First-principles data

According to r2SCAN+rVV10, orthorhombic potassium trichlorocuprate(I) [Pnma] has a cell volume of 598.8 Å³ and a number of atoms in the cell of 24. At the PBE level, tetragonal SiS2 [I-42d] shows a unit-cell volume of 278.2 Å³, a number of formula units Z of 4 and a volume per atom of 23.18 Å³. According to r2SCAN, monoclinic ThNb4C5 [C2/m] has a unit cell volume of 258.2 Å³ and a number of atoms in the cell of 20. At the LDA level, rock-salt ScN [Fm-3m] shows a volume of the unit cell (Z = 4) of 86.75 Å³. According to r2SCAN, cubic RhAg7 [Fm-3m] has a unit cell volume (Z = 4) of 536.0 Å³. According to rVV10, Zr2S2SeTe [P3m1] has a cell volume of 155.2 Å³, a number of atoms in the cell of 6 and a volume per atom of 25.87 Å³. At the r2SCAN level, orthorhombic Tl2Zn3Se4 [Ibam] shows a volume of the conventional unit cell (Z = 4) of 923.4 Å³. At the r2SCANh level, monoclinic Ca7BiGa16Se16S16 [P2] shows a cell volume V (56 atoms) of 1357 Å³ and a volume per atom of 24.24 Å³. At the rSCAN level, rock-salt yttrium monoarsenide shows a unit cell volume (8 atoms) of 197.0 Å³. According to MACE-MPA-0 (machine-learned potential), trigonal VHfNbC3 [P3m1] has a unit cell volume of 65.83 Å³ and a number of atoms in the cell of 6. According to WC, wurtzite mercury(II) telluride [P63mc] has a unit cell volume (Z = 2) of 139.7 Å³ and a volume per atom of 34.93 Å³. At the r2SCAN+SOC level, tetragonal Ti4Zn [I4/mmm] shows a unit cell volume of 165.7 Å³, a number of formula units Z of 2 and a volume per atom of 16.57 Å³. According to HSE12s+SOC, cubic Nb6TeSe [Pm-3] has a unit cell volume of 138.3 Å³ and a number of formula units Z of 1. According to r2SCAN+rVV10, hexagonal BeZn15 [P-6m2] has a volume of the conventional unit cell (Z = 1) of 218.2 Å³. According to PBEsol, monoclinic TaSbO5 [Pm] has a unit cell volume (7 atoms) of 96.61 Å³. At the r2SCAN+rVV10 level, tetragonal Cr2SiBi [P4/nmm] shows a volume of the conventional unit cell (8 atoms) of 142.2 Å³.